DFT results

hexagonal C2Nb [#194] by HISS -> cell volume V (Z = 4) 106.6 Å³
monoclinic HgI2InTl [#11] by r²SCAN+rVV10 -> volume of the unit cell 352.1 Å³, number of atoms in the cell 10
tetragonal C8H24MnN2Se10Sn4 [#82] by r²SCAN+rVV10 -> unit cell volume 1484 Å³, number of formula units Z 2
PtAlO2 [R-3m] by rVV10 -> volume of the unit cell (hexagonal axes) 130.9 Å³, number of atoms in the cell 12
epsilon-I4Te by MS2 -> cell volume (80 atoms) 3675 Å³, volume per atom 45.94 Å³
trigonal F6KRu [#149] by HSE06 -> unit cell volume 156.3 Å³, number of formula units Z 1, volume per atom 19.54 Å³
B1 NSc by r2SCAN -> unit-cell volume 91.01 Å³, number of atoms in the cell 8
B2 AlRu by PBE -> unit cell volume 27.08 Å³, number of atoms in the cell 2
tetragonal Ir8Pt [#139] by r2SCAN -> volume of the conventional unit cell 257.8 Å³, number of atoms in the cell 18
rhombohedral Ag2Cu3 [#166] by LAK -> unit cell volume (hexagonal axes, Z = 3) 245.6 Å³
BaZnO2 [P3121] by r2SCAN -> unit cell volume (12 atoms) 201.8 Å³, volume per atom 16.82 Å³
LiY2CuSe4 [P2/m] by r2SCAN -> conventional cell volume (Z = 2) 370.6 Å³